DFT results

With SOGGA11, we obtain for MgLa2CoO6 (R-3) (remark: other calculations of this phase find no net moment) a net magnetic moment of 1.0 μB/formula unit.